Simulation summary

Task: estimate the DFT-r2SCAN result for Sc6Sb2As3Te (C2/m) (remark: metallic, and in good metals electrons carry most of the heat).
Answer: Pugh's ductility index (B/G) 1.55, compressional wave velocity 5.34 km s⁻¹, transverse speed of sound 3.14 km s⁻¹, Debye-averaged speed of sound 3.48 km s⁻¹, Debye temperature θ_D 365 K and lower limit of lattice thermal conductivity 0.80 W/mK

Task: estimate the r2SCAN with HSE06 band edges result for La substituting for Sr (La_Sr) in V2Sr2O7 (C2/m) (at the defect's most favorable μ limit).
Answer: formation energy ΔE_f with the Fermi level at the center of the bandgap 0.14 eV

Q: What does r2SCAN + SOC give for FeMnV2 (P4/mmm)?
A: The V orbital moment for magnetization along the c axis is -0.026 μB and the vanadium orbital moment m_orb for S ∥ a is -0.026 μB.

Task: estimate the DFT-r2SCAN result for CoSbSe (Pmn21).
Answer: elastic modulus c11 189 GPa, elastic modulus c12 80.5 GPa, elastic modulus c13 43.9 GPa, elastic modulus c22 196 GPa, elastic modulus c23 56.4 GPa and elastic modulus c33 248 GPa

Q: What does PET-OMAD-S+D3(BJ) (machine-learned potential) give for HfMgBaSe4 (P4/nbm)?
A: The lowest zone-centre optic mode frequency (negative when imaginary) is 29.01 cm-1.

Task: estimate the DFT-r2SCAN result for Ni2PdAl3 (P4/mmm).
Answer: ħω_p (intraband, unscreened) 7.05 eV, minimum principal-axis bare plasma energy ħω_p,min 6.63 eV, lowest plasmon excitation energy 18.18 eV, LSPR quality factor −ε′/ε″ (λ = 633 nm) 0.29, α_s (opaque sample) 35 % and T_vis of a 10 nm film 51 %

Q: What does r2SCAN+rVV10 give for amorphous Si65Al30Y5 oxynitride with 55% N (remark: a learned potential made the glass)?
A: The constant-volume specific heat (harmonic approximation, 500 K) is 0.924 J g⁻¹ K⁻¹ and the constant-volume specific heat (harmonic approximation, 600 K) is 0.985 J g⁻¹ K⁻¹.

Q: What does DFT-r2SCAN give for Ir-193 Moessbauer spectrometry of IrV3Nb2 (P63/mmc)?
A: The Ir IS vs. Ir metal is 2.28 mm/s.

Q: What does DFT-r2SCAN give for Nb3Ti2C (C2/m)?
A: The cell volume per atom is 15.6 Å3/atom.

Task: estimate the DFT-r2SCAN result for Hf7ZnY8N16 (R-3m).
Answer: transparency bandwidth above the lowest plasmon energy 0.53 eV, spectral width of the hyperbolic region 0.00 eV, chroma √(a*² + b*²) 60, L* value 54, redness (a*) 56 and b* 22

Task: estimate the DFT-r2SCAN result for ZnPdCa (Pnma).
Answer: total magnetic moment per atom 0.00 μ_B/atom

Q: What does vdW-DF2 give for neutral In on the Mg site (In_Mg) (13-fold site) in In2ZnMg6 (P-62m) (27 atoms per supercell)?
A: The D(E) averaged from about 0.4 eV below to about 0.4 eV above E_F is 0.400 states/eV per atom.